Computed values

formula & symmetry & system & theory & remark & energy relative to the P-6m2 order with 13% unlike pairs [meV/atom] \\
\hline
MoNb2Ta2P5 & P-6m2 & P-6m2 configuration, 20% heteroatomic pairs & AM05 & doubtful: it includes the strain energy of another functional's geometry & -3.274 \\